{"formula": "Pnma LaScO3(100) on Fm-3m Ir(100)", "xc": "r2SCAN+rVV10", "remark": "this method missed its lab check", "static permittivity of the film along the normal": 27.9}